When amorphous Ge32Si20Sb5Te31S12 is calculated with r2SCAN+D3 (remark: a learned potential made the glass), the calculated electronic band gap ignoring tail states is 1.219 eV.

When amorphous Ge18Si20Sb6S56 is calculated with DFT-HSE06 (remark: a learned potential made the glass), the calculated electronic band gap ignoring tail states is 2.554 eV.

When amorphous Ge21Si9S70 is calculated with r2SCAN+D3 (remark: a learned potential made the glass), the calculated electronic band gap ignoring tail states is 2.561 eV.